Al2BaAs2 (P2_1/c), conduction-band electrons by HSE06 with spin–orbit coupling -> highest power factor over relaxation time (300 K) 9.6 ×10¹⁰ W/(m K² s), highest power factor over relaxation time (600 K) 23 ×10¹⁰ W/(m K² s), highest power factor over relaxation time (900 K) 34 ×10¹⁰ W/(m K² s)
HfTe5 (Cmcm), valence-band holes by r2SCAN with spin–orbit coupling (remark: The undoped crystal's own electrons and holes change the coefficient by 10 μV/K or more up to 10¹⁹ per cm³ at 300 K, up to 10²⁰ at 600 K and up to 10²⁰ at 900 K, and the second set's often at heavier doping and lower temperature too. Those values, of which some even have their sign reversed, hang on the gap, and on giving electrons and holes the same relaxation time. r2SCAN can close a real gap. HSE06 gives these bands a gap of 0.06 eV) -> highest power factor over relaxation time (300 K) 9.6 ×10¹⁰ W/(m K² s), highest power factor over relaxation time (600 K) 24 ×10¹⁰ W/(m K² s), highest power factor over relaxation time (900 K) 36 ×10¹⁰ W/(m K² s)